ThSiSe (I4/mmm) by r²SCAN => unit cell volume 284.3 Å³, number of atoms in the cell 12
LuTaO4 (P-4m2) by AM05 => unit cell volume 65.15 Å³, number of atoms in the cell 6, volume per atom 10.86 Å³